DFT results

Crystal & Symmetry & Method & Result \\
\hline
CrRu6Ga5 & Cmmm & DFT (r2SCAN) & cell volume 323.3 Å³; number of atoms in the cell 24; volume per atom 13.47 Å³ \\
SrYPt2Zn & F222 & AM05 & cell volume 445.0 Å³; number of formula units Z 4; volume per atom 22.25 Å³ \\
Tm4Rh7Sn6 & Im-3m & DFT (PBE) & cell volume (34 atoms) 665.0 Å³ \\
Ti2Nb2C3 & R-3m & DFT (r2SCAN) & cell volume (hexagonal axes, Z = 3) 249.1 Å³ \\
L10 titanium aluminide & - & DFT (LDA) & cell volume 30.77 Å³; number of formula units Z 1 \\
Ti5Mn4Co & P4/mmm & DFT (PBEsol) & cell volume 127.0 Å³; number of atoms in the cell 10; volume per atom 12.70 Å³ \\
Zn6S5Se & P3m1 & WC & cell volume 236.5 Å³; number of atoms in the cell 12 \\
WFePt2 & P4/mmm & mBEEF & cell volume (Z = 1) 56.57 Å³ \\
Pt3GaO8 & R-3m & r2SCAN+rVV10 & cell volume (hexagonal axes, 36 atoms) 416.2 Å³; volume per atom 11.56 Å³ \\
digallium tritelluride (Ga2Te3) & Cc & DFT (r2SCAN) & cell volume (Z = 4) 645.8 Å³ \\
TaSiC2 & P3m1 & PET-OMat-S (machine-learned potential) & cell volume 148.6 Å³; number of formula units Z 3 \\
Ba2ZrNbO6 & P4/mmm & DFT (r2SCAN) & cell volume 143.3 Å³; number of atoms in the cell 10; volume per atom 14.33 Å³ \\
selenium (Se) & Pm-3m & DFT (r2SCAN) & cell volume (1 atom) 22.33 Å³ \\
YAuSi & P63/mmc & DFT (r2SCAN) & cell volume (Z = 2) 124.0 Å³ \\
beta-GeS2 & P21/c & r2SCAN+rVV10 & cell volume (Z = 16) 1240 Å³ \\
InGa5As6 & P3m1 & GFN1-xTB (tight binding) & cell volume (Z = 1) 290.2 Å³ \\